| Formula | Symmetry | System | Method | Result |
|---|---|---|---|---|
| Ca3NiMnO6 | No. 167 | T = 300 K | r2SCAN+U | κ_lat 4.8 W/mK; phonon thermal conductivity of the isotopically pure crystal 4.8 W/mK; lattice thermal conductivity including grain-boundary scattering (100 nm grains) 3.7 W/mK; lattice heat diffusivity 1.7 mm²/s; volumetric heat capacity at constant volume 2.87 MJ/(m³ K); heat-capacity-weighted mean anharmonic linewidth relative to frequency (%) 2.5 |
| Rb3NpF6 | No. 5 | - | HSE | calculated electronic band gap 2.41 eV |